Computed values

Within r2SCAN with HSE06 band edges, H vacancy in Sr(OH)2 (Pnma) (site 4c at 0.41 0.25 0.19, in the growth that favours it most) is found to have a formation energy with Fermi level at valence band top (charge +1) of -0.37 eV, a formation energy with Fermi level at valence band top (charge 0) of 1.31 eV and a formation energy with Fermi level at valence band top (charge -1) of 3.68 eV.
A Cd monovacancy in Cs2CdSn3Se8 (P212121, No. 19) (at the chemical potential limit most favorable to the defect) was studied in r2SCAN+rVV10 with HSE06 band edges (remark: further charges may be stable), where its formation energy with Fermi level at valence band top (charge +2) equals 0.15 eV, its formation energy with Fermi level at valence band top (charge +1) equals 0.56 eV, its formation energy with Fermi level at valence band top (charge 0) equals 1.04 eV, its formation energy with Fermi level at valence band top (charge -1) equals 2.69 eV and its formation energy with Fermi level at valence band top (charge -2) equals 4.19 eV.
A Cr dopant on a Li site in octalithium plumbate (R-3, No. 148) (at (0.02, 0.37, 0.88), Wyckoff 18f, defect E_form minimized over allowed chemical potentials) was studied in r2SCAN with HSE06 band edges (remark: further charges may be stable), where its formation energy with Fermi level at valence band top (charge -1) equals 8.18 eV, its formation energy with Fermi level at valence band top (charge -2) equals 12.15 eV and its formation energy with Fermi level at valence band top (charge -3) equals 16.05 eV.
Within r2SCAN with HSE06 band edges, Li in an interstitial position in V2O3(SeO4)2 (C2/c, No. 15) (in equilibrium with the host's decomposition products) is found to have a formation energy with Fermi level at valence band top (charge +1) of -1.83 eV and a formation energy with Fermi level at valence band top (charge 0) of 1.08 eV.
An O monovacancy in Mg2(BO3)F (Pnma, No. 62) (4c position, (x, y, z) = (0.03, 0.25, 0.86), growth chemical potentials minimizing the defect's E_form) was studied in r2SCAN with HSE06 band edges (remark: further charges may be stable), where its formation energy with Fermi level at valence band top (charge +2) equals -4.09 eV, its formation energy with Fermi level at valence band top (charge +1) equals -1.30 eV, its formation energy with Fermi level at valence band top (charge 0) equals 2.10 eV, its formation energy with Fermi level at valence band top (charge -1) equals 8.35 eV and its formation energy with Fermi level at valence band top (charge -2) equals 14.65 eV.
Within r2SCAN with HSE06 band edges, K on the Na site in K3NaTh2O6 (C2/c, No. 15) (at the chemical potential limit most favorable to the defect) is found to have a formation energy with Fermi level at valence band top (charge 0) of 0.24 eV.
Co on Zn's site in ZnTe (P63mc) (site 2b at 1/3 2/3 0.12, in the growth that favours it most) was studied in r2SCAN+rVV10 with HSE06 band edges (remark: further charges may be stable), where its formation energy with Fermi level at valence band top (charge 0) equals 0.37 eV and its formation energy with Fermi level at valence band top (charge -1) equals 1.75 eV.
O vacancy in SrSn2Cl6·5H2O (C2/c) (site 4e at 0 0.22 0.25, in equilibrium with the phases into which the crystal would decompose) was studied in r2SCAN+rVV10 with HSE06 band edges (remark: further charges may be stable), where its formation energy with Fermi level at valence band top (charge +2) equals -1.35 eV and its formation energy with Fermi level at valence band top (charge 0) equals 0.91 eV.
N on the Zn site in wurtsalt ZnZrN2 (P3m1, No. 156) (in equilibrium with the host's decomposition products) was studied in r2SCAN with HSE06 band edges, where its formation energy with Fermi level at valence band top (charge +2) equals 2.35 eV, its formation energy with Fermi level at valence band top (charge -1) equals 6.14 eV, its formation energy with Fermi level at valence band top (charge -2) equals 8.05 eV and its formation energy with Fermi level at valence band top (charge -3) equals 10.05 eV.
Within r2SCAN+rVV10 with HSE06 band edges, a Si dopant on a P site in K2AuP (Cmcm, No. 63) (at the chemical potential limit most favorable to the defect) is found to have a formation energy with Fermi level at valence band top (charge -1) of 1.33 eV.
An O monovacancy in SrLaMgTaO6 (Pc, No. 7) (Wyckoff position 2a at (0.0, 0.48, 0.79), chemical potentials most favourable to the defect) was studied in r2SCAN with HSE06 band edges, where its formation energy with Fermi level at valence band top (charge +2) equals -6.23 eV, its formation energy with Fermi level at valence band top (charge +1) equals -2.69 eV, its formation energy with Fermi level at valence band top (charge 0) equals 1.64 eV, its formation energy with Fermi level at valence band top (charge -1) equals 6.74 eV and its formation energy with Fermi level at valence band top (charge -2) equals 12.50 eV.
Within r2SCAN+rVV10 with HSE06 band edges, a Mo interstitial in 3R-molybdenum disulphide (R3m, No. 160) (at the chemical potential limit most favorable to the defect) (remark: further charges may be stable) is found to have a formation energy with Fermi level at valence band top (charge +2) of 1.77 eV, a formation energy with Fermi level at valence band top (charge +1) of 2.19 eV, a formation energy with Fermi level at valence band top (charge 0) of 3.26 eV, a formation energy with Fermi level at valence band top (charge -2) of 6.32 eV and a formation energy with Fermi level at valence band top (charge -3) of 8.15 eV.
Within r2SCAN+rVV10 with HSE06 band edges, a Hg monovacancy in HgZn2Te3 (Cc, No. 9) (at the chemical potential limit most favorable to the defect) is found to have a formation energy with Fermi level at valence band top (charge +2) of 2.15 eV, a formation energy with Fermi level at valence band top (charge 0) of 1.96 eV, a formation energy with Fermi level at valence band top (charge -1) of 1.99 eV and a formation energy with Fermi level at valence band top (charge -2) of 2.10 eV.
Within r2SCAN with HSE06 band edges, an Al dopant on a Ge site in kesterite Ag2ZnGeS4 (I-4, No. 82) (at the chemical potential limit most favorable to the defect) is found to have a formation energy with Fermi level at valence band top (charge +1) of 1.38 eV, a formation energy with Fermi level at valence band top (charge 0) of 1.12 eV and a formation energy with Fermi level at valence band top (charge -1) of 1.24 eV.
An In dopant on a Sn site in β-tin tetraborate (at the chemical potential limit most favorable to the defect) was studied in r2SCAN with HSE06 band edges, where its formation energy with Fermi level at valence band top (charge +1) equals -0.30 eV, its formation energy with Fermi level at valence band top (charge 0) equals 1.13 eV and its formation energy with Fermi level at valence band top (charge -1) equals 3.38 eV.
Au on La's site in hexagonal La2O3 (P-3m1) (in the growth that favours it most) was studied in r2SCAN with HSE06 band edges (remark: further charges may be stable), where its formation energy with Fermi level at valence band top (charge 0) equals 1.82 eV, its formation energy with Fermi level at valence band top (charge -1) equals 4.55 eV, its formation energy with Fermi level at valence band top (charge -2) equals 6.35 eV and its formation energy with Fermi level at valence band top (charge -3) equals 11.12 eV.